Ti$_{2}$YKO$_{6}$ (Amm2, orthorhombic) | SevenNet-l3i5 (machine-learned potential) | unit cell volume 243.0 Å³ | number of formula units Z 2
Ca$_{6}$Sr$_{2}$Si$_{3}$Ge (Pm, monoclinic) | N12 | unit cell volume 326.1 Å³ | number of formula units Z 1
MoZr$_{3}$ (Immm, orthorhombic) | DFT-LDA | unit cell volume (8 atoms) 157.9 Å³
Sn$_{2}$Ca (P2$_{1}$/m, monoclinic) | HSE | cell volume V 166.2 Å³ | number of atoms in the cell 6
CuWHf (P4/nmm, tetragonal) | MS-PBEl | cell volume V (Z = 2) 95.97 Å³ | volume per atom 15.99 Å³
beta-indium(II) selenide (P6$_{3}$/mmc, hexagonal) | PBE+D3(BJ) | unit cell volume (Z = 4) 236.1 Å³
Ni$_{2}$Np (R$\bar{3}$m, rhombohedral) | DFT-LDA | unit cell volume (hexagonal axes) 240.0 Å³ | number of atoms in the cell 18 | volume per atom 13.34 Å³
TlOCl (Pmmn) | rev-vdW-DF2 | unit cell volume 129.2 Å³ | number of atoms in the cell 6